When HoRh$_3$C (Pm$\bar{3}$m) is calculated with r²SCAN + SOC (remark: The undoped crystal's own electrons and holes change the coefficient by 10 μV/K or more up to 10²⁰ per cm³ at 300 K, up to 10²¹ at 600 K and up to 10²¹ at 900 K, and the second set's often at heavier doping and lower temperature too. Those values, of which some even have their sign reversed, hang on the overlap, and on giving electrons and holes the same relaxation time. r2SCAN can close a real gap. In the DFT code and without spin-orbit coupling, HSE06 gives these bands no gap), the intrinsic S at T = 300 K (DOS scattering model) is 12 μV/K, the intrinsic S at T = 600 K (DOS scattering model) is 31 μV/K and the intrinsic S at T = 900 K (DOS scattering model) is 25 μV/K.

When ZrHf2SSe5 (P3m1) (-1.5% uniaxial strain along [11-20], other dimensions held) is calculated with r²SCAN+rVV10 (remark: without LO-TO splitting), the ω$_{max}$(Γ) is 325 cm-1.

When rock salt NiO is calculated with PBE (remark: in its own antiferromagnetic order), the net magnetization is 0.00 μ_B/atom.

When ordered Sn$_{0.5}$Ge$_{0.5}$S (Pmc2$_1$) is calculated with r²SCAN+rVV10, the atomic volume is 22.7 A^3/atom.

When C$_4$H$_9$Li$_2$MoNO$_9$ (C2/m) is calculated with r²SCAN+U+rVV10, the magnitude of e²qQ/h at the N site is 3.49 MHz and the highest pure quadrupole resonance frequency of nitrogen is 2.99 MHz.

When TaW$_2$Mo (Pmmm) is calculated with r²SCAN, the atomic volume is 16.2 A^3/atom.

When PdSbTe (P213) is calculated with HSE06 with spin-orbit coupling, the HSE06 band gap reduction due to spin-orbit coupling is 0.00 eV.

We ran r²SCAN+rVV10 on BN (0001) [P6$_3$/mmc] with a Si$_3$N$_4$ (10$\bar{1}$0) [P6$_3$/m] overlayer and found that its interfacial work of separation is 0.58 J m-2, its shortest film–substrate distance is 1.99 angstrom and its interface dipole Δ is 1.73 eV.